At the r2SCAN meta-GGA level, monoclinic CuMgO7V2 in P2/c shows a total magnetic moment per formula unit of 0.00 μB.
At the r2SCAN meta-GGA level, cubic AlBaO6SrTa in F-43m shows a magnetic moment of 0.00 μB per formula unit.
According to DFT-LDA, Fe5Sn7 in I4mm (remark: other calculations of this phase find no net moment) has a total spin moment per formula unit of 8.06 μB.
At the r2SCAN meta-GGA level, rhombohedral KMnRhS3 in R-3m shows a total spin moment of 0.00 μB per formula unit.
According to r2SCAN meta-GGA, rhombohedral Ca6In3Mg20 in R-3m has a net moment of 0.00 μB/formula unit.
At the r2SCAN meta-GGA level, monoclinic Ag3B2NiO6 in P2_1/c (remark: another spin order may be lower) shows a magnetic moment of 2.20 μB per formula unit.
According to r2SCAN meta-GGA, orthorhombic Co3Fe4Pt in Cmmm (remark: another spin order may be lower) has a magnetic moment per formula unit of 18.36 μB.
According to GAM, trigonal Al2FeMn4O in P-3m1 (remark: another spin order may be lower) has a total spin moment of 18.38 μB per formula unit.